Calculated properties

[r²SCAN] AuFe2Ni6 (C2/m): magnetic moment = 10.23 μB per formula unit
[r2SCAN+D4] germanium(II) iodide (P63mc): magnetic moment = 0.00 μB per formula unit